We ran HSE06 hybrid DFT on Na$_3$Ac$_2$Ta$_3$O$_{12}$ in R$\bar{3}$ and found that its net magnetic moment is 0.00 μB/formula unit. We ran r2SCAN+U on GaTi$_{15}$O$_{32}$ in Pm (remark: the magnetic order is undecided) and found that its net magnetic moment is 1.00 μB/formula unit. When Co2Pt2IrAl in P4mm is calculated with r2SCAN meta-GGA (remark: another spin order may be lower), the net magnetic moment is 4.22 μB/formula unit. When CsVP$_2$S$_7$ in C2 is calculated with GGA-PBE, the net magnetic moment is 0.00 μB/formula unit. When Zr$_2$CTe$_2$ in P$\bar{3}$m1 is calculated with r2SCAN+rVV10, the net magnetic moment is 0.00 μB/formula unit. We ran r2SCAN meta-GGA on FeCo$_5$Al$_4$ in P4/mmm and found that its net magnetic moment is 5.61 μB/formula unit. When NaNbB$_2$O$_6$ in P2$_1$ is calculated with r2SCAN meta-GGA, the net magnetic moment is 0.00 μB/formula unit. We ran r2SCAN+rVV10 on Na2VCl6 in P-3 (remark: the magnetic order is undecided) and found that its net magnetic moment is 1.00 μB/formula unit. When Rb3AuTe in Cmcm is calculated with r2SCAN+rVV10, the net magnetic moment is 0.00 μB/formula unit. We ran r2SCAN+U on NaCeP$_4$O$_{12}$ in P2$_1$/c and found that its net magnetic moment is 1.00 μB/formula unit. When CrTiN$_2$ in P4/mmm is calculated with r2SCAN meta-GGA (remark: other calculations of this phase find no net moment), the net magnetic moment is 2.57 μB/formula unit. When GaNi$_3$ in R$\bar{3}$m is calculated with r2SCAN meta-GGA (remark: another spin order may be lower), the net magnetic moment is 0.83 μB/formula unit.